HSE06+BSE gives KSc2F7 (space group #65) a binding energy of the lowest direct exciton of 2.240 eV, an energy of the lowest bright exciton of 6.736 eV and a refractive index at 589 nm with excitons of 1.580.
HSE06+BSE gives CaCdF4 (space group #59) ((2+2) SL) a binding energy of the lowest direct exciton of 1.238 eV, an energy of the lowest bright exciton of 5.498 eV and a refractive index at 589 nm with excitons of 1.607.
HSE06+BSE predicts that CaMgMo2O8 (space group #89) has a binding energy of the lowest direct exciton of 1.381 eV and a refractive index at 589 nm with excitons of 2.149.
HSE06+BSE gives BaLuO6Br (space group #149) (P = 3 GPa) (remark: doubtful) a binding energy of the lowest direct exciton of 1.265 eV.
HSE06+BSE predicts that CS2 (space group #60) (P = 1.5 GPa) has a binding energy of the lowest direct exciton of 1.455 eV.
HSE06+BSE predicts that BaAgAsS4 (space group #82) has a binding energy of the lowest direct exciton of 0.766 eV and an energy of the lowest bright exciton of 2.348 eV.
HSE06+BSE predicts that Ba2TeCl2 (space group #164) has a binding energy of the lowest direct exciton of 0.622 eV, an energy of the lowest bright exciton of 3.396 eV and a refractive index at 589 nm with excitons of 2.246.
HSE06+BSE predicts that SrSc2HfO6 (space group #148) has a binding energy of the lowest direct exciton of 0.974 eV, an energy of the lowest bright exciton of 5.275 eV and a refractive index at 589 nm with excitons of 2.105.
HSE06+BSE gives KH3NBr (space group #4) a binding energy of the lowest direct exciton of 1.443 eV, an energy of the lowest bright exciton of 3.972 eV and a refractive index at 589 nm with excitons of 1.665.
HSE06+BSE gives ferroelectric KDP (KH2PO4) a binding energy of the lowest direct exciton of 1.478 eV and a refractive index at 589 nm with excitons of 1.555. Experiment gives KH2PO4 (I-42d) a refractive index of 1.51 (single crystal, n0).
HSE06+BSE predicts that SrHfP2O8 (space group #147) has a binding energy of the lowest direct exciton of 1.041 eV, a reflectance at 589 nm of 7.676 % and a refractive index at 589 nm of 1.766.
G0W0+BSE gives Cs3RbSb2F10 (space group #38) a binding energy of the lowest direct exciton of 1.587 eV, an energy of the lowest bright exciton of 6.264 eV and a refractive index at 589 nm with excitons of 1.597.
G0W0+BSE gives Tl2AsF5 (space group I4mm) a binding energy of the lowest direct exciton of 1.027 eV, an energy of the lowest bright exciton of 4.870 eV and a refractive index at 589 nm with excitons of 1.801.
HSE06+BSE predicts that AgAlC4N4 (space group #215) has a binding energy of the lowest direct exciton of 2.044 eV, an energy of the lowest bright exciton of 3.704 eV and a refractive index at 589 nm with excitons of 1.665.
HSE06+BSE predicts that Mg2SiO4 (space group #70) has a binding energy of the lowest direct exciton of 0.648 eV and a refractive index at 589 nm with excitons of 1.741. Experimentally, Mg2SiO4 (olivine) has a refractive index of 1.651 (at 589 nm, mean index).
HSE06+BSE predicts that hcp Ar (space group #194) (P = 4 GPa) has a binding energy of the lowest direct exciton of 1.535 eV, an energy of the lowest bright exciton of 9.330 eV and a refractive index at 589 nm with excitons of 1.550. In the lab, Ar (solid, Fm-3m) at ambient pressure shows an exciton binding energy of 2.08 eV (20 K, n = 1 exciton, including central cell correction, vacuum ultraviolet reflectance) and a refractive index of 1.29 (at 488 nm, 60 K).